Computed values

Q: What does HSE give for Nb2Sn3Pb in Fdd2?
A: The formation energy is -0.1 eV per atom.

Q: What does r²SCAN give for Tl2TiF6 in P-3m1?
A: The shear modulus is 11.3 GPa, the Young's modulus is 30.5 GPa, the Poisson ratio is 0.35, the density is 6.53 g/cm³, the hydrostatic bulk modulus is 34.2 GPa and the universal anisotropy index is 0.41.

Task: estimate the r²SCAN result for LaPd2SiP in I4mm, No. 107.
Answer: mean Bader basin volume (La) 20.2 Å³, mean Bader basin volume (Pd) 18.1 Å³, mean Bader basin volume (Si) 13.6 Å³ and mean Bader basin volume (P) 19.6 Å³

Task: estimate the r²SCAN+SOC result for Ca2Ga2Se2S3 in P-3m1, No. 164.
Answer: undoped conductivity over relaxation time (a, 900 K) 0.0029 ×10¹⁸ per Ω m s and undoped conductivity over relaxation time (c, 900 K) 0.00032 ×10¹⁸ per Ω m s

Task: estimate the r²SCAN shifted to the HSE06 gap result for NaCu2NbS4 in Ama2.
Answer: calculated onset above band gap 0.26 eV, onset of direct absorption at 10 per μm 3.20 eV, direct absorption at 589 nm 0.00 per μm and efficiency of an ideal solar cell 0.5 μm thick by direct absorption 5.3 %

Task: estimate the r²SCAN with HSE06 band edges result for interstitial H in RuSbS in P21/c.
Answer: emission width at 300 K (hole capture at charge 0) 0.29 eV

Q: What does r²SCAN+DMFT at 600 K with a fixed double counting give for Ti3CrGaGe3 in P-31m, No. 162 (double counting: fixed, bands: r2scan, kelvin: 600)?
A: The magnetic ions' share of the states at the poorer edge of the gap by DMFT, taken as 0 if there is no gap or a wide band sets it is 0.00 %.

Task: estimate the HSE06+SOC result for hole carriers in ordered Mg0.5Zn0.5Se in Pmn21, No. 31.
Answer: Seebeck coefficient at 300 K (doping 1e+18 per cm³) 527 μV/K, Seebeck coefficient at 300 K (doping 1e+19 per cm³) 332 μV/K, Seebeck coefficient at 300 K (doping 1e+20 per cm³) 159 μV/K and Seebeck coefficient at 300 K (doping 1e+21 per cm³) 45 μV/K

Q: What does r²SCAN+rVV10 give for Ag3BiSe3 in P-31m, No. 162?
A: The density is 7.61 g/cm³, the energy above competing phases is 64 meV/atom and the cohesive energy is 3.06 eV/atom.

Q: What does r²SCAN give for YHfAl4 in F-43m, No. 216 (remark: metallic, and in good metals electrons carry most of the heat)?
A: The bulk over shear modulus is 1.22, the longitudinal sound speed is 6.25 km/s, the transverse sound speed is 3.91 km/s, the mean sound speed is 4.31 km/s, the Debye temperature is 485 K and the minimum lattice thermal conductivity is 1.1 W/(m K).

Task: estimate the rigid-ion Morse (force field) result for ilmenite-type NiTiO3 (uniaxially strained by -1% along [0001]).
Answer: energy relative to the unstrained cell 0.835 meV/atom and uniaxial stress, positive in tension -2.543 GPa

Q: What does GGA-PBEsol give for CuAuInAlTe4 in I-4?
A: The volume is 30 Å³ per atom.

Q: What does GGA-PBEsol give for MoZn5 in P-62m, No. 189?
A: The density of states within about 0.2 eV of the Fermi level is 0.487 states/eV per atom, the shear modulus (Hill average) is 47.36 GPa, the Young's modulus (Hill average) is 126.0 GPa, the elastic constant C11 is 163.8 GPa, the elastic constant C12 is 109.3 GPa and the elastic constant C13 is 85.50 GPa.

Q: What does r²SCAN give for Sc3Ga5 in Cmcm, No. 63?
A: The electrons per atom (filled shells, Sc 3d) is 1.9, the band centre from the Fermi level (filled shells, Sc 3d) is -1.74 eV, the electrons per atom (filled shells, Ga 4s) is 1.1, the band centre from the Fermi level (filled shells, Ga 4s) is -6.40 eV, the electrons per atom (filled shells, Ga 4p) is 2.3 and the band centre from the Fermi level (filled shells, Ga 4p) is -3.08 eV.

Task: estimate the HSE result for K5La4Si4O16F in I-4, No. 82.
Answer: calculated band gap 6.9 eV

Q: What does WC give for ordered RbAl0.5Ga0.5Si0.5Ge0.5 in Cm, No. 8 (remark: doubtful: it includes the strain energy of another functional's geometry)?
A: The energy of mixing from Rb2Ga2SiGe and Rb2Al2SiGe in the P-6m2 structure is 1.459 meV/atom.